DFT results

vdW-DF-C09 gives In$_{2}$Sc$_{2}$YN$_{5}$ (space group I4mm) a computed smallest valence-to-conduction band gap at the same k-point of 0.550 eV. HSE06@PBE predicts that CdHgS$_{2}$ (space group R3m) has a computed band gap of 1.08 eV. PET-OMat-S (machine-learned potential) predicts that CoCuIn2 (space group Fm-3m) has a v$_{L}$ (polycrystal) of 3.872 km/s, a transverse elastic wave velocity in the polycrystal of 1.698 km/s and a Debye temperature (elastic) of 226.1 K. PBEsol gives platinum(II) sulfide (space group P4$_{2}$/mmc) (under biaxial strain of -3% in the (001) plane, other dimensions fixed) a mean distance to the closest neighbouring atom of 2.265 Å, a shortest Pt–neighbor distance in the first coordination shell of 2.265 Å and a longest Pt bond length in the first coordination shell of 2.265 Å. PBE gives PtPdMn$_{2}$ (space group I4/mmm) a mass density of 11.69 g/cc, a ΔE vs. competing phases of -8 meV atom⁻¹, an atomization energy per atom of 4.65 eV per atom and an electronic DOS g(E$_{F}$) of 0.14 per eV per atom. PBE predicts that ZnAgPS$_{4}$ (space group I$\bar{4}$) (remark: doubtful: it includes the strain energy of another functional's geometry) has an E$_{f}$ of -0.36 eV per atom. r2SCAN predicts that Li8GdCu (space group P4mm) has an E$_{f}$ of 0.00 eV per atom. r²SCAN+rVV10 gives BaPbB$_{2}$O$_{6}$ (space group R$\bar{3}$) a volume of 13.6 Å³ per atom. r2SCAN gives TiCu$_{3}$LiS$_{4}$ (space group P$\bar{4}$3m) a r2SCAN electronic dielectric constant of 6.45. r2SCAN predicts that V$_{2}$TiC$_{3}$ (space group P$\bar{3}$m1) has a total magnetic moment per atom of 0.00 μB per atom. PBE predicts that Pb2Sn2SeSTe2 (space group Pm) (2 + 2 superlattice) has a volume of 31.0 Å³ per atom. r²SCAN+rVV10 predicts that antimony telluroiodide (space group C2/m) has a mass density of 5.84 g/cc, a ΔE vs. competing phases of -27 meV atom⁻¹ and an atomization energy per atom of 2.51 eV per atom. As measured, SbTeI (orthorhombic) has a density of 5.96 g/cm³ (X-ray density).